Computed values

formula & symmetry & system & method & (0/-) level relative to the valence band maximum [eV] & (0/-) level's depth below the conduction band minimum [eV] \\
\hline
2H-MoS$_2$ & P6$_3$/mmc & complex of titanium replacing molybdenum and chlorine replacing sulfur & hybrid DFT (HSE06) & 0.15 & 1.29 \\